| crystal | symmetry | case | theory | average κL at 300 K (MLIP, BTE) [W/mK] | lattice contribution to the thermal conductivity at 300 K, maximum over all directions (Boltzmann transport, machine-learnt potential) [W/mK] | lattice contribution to the thermal conductivity at 300 K, minimized over direction (Boltzmann equation, ML interatomic potential) [W/mK] | κL,max/κL,min at 300 K (MLIP, BTE) | κL,avg (300 K, isotopically pure, BTE, MLIP) [W/mK] | MLIP-BTE average phonon linewidth normalized by frequency at 300 K [%] |
|---|---|---|---|---|---|---|---|---|---|
| MgBe₂Cl₆ | Pbcn | temperature: 300 | Boltzmann equation in PET-MAD, on a structure that the potential relaxed and DFT didn't | 1.13 | 1.51 | 0.91 | 1.65 | 1.14 | 3.76 |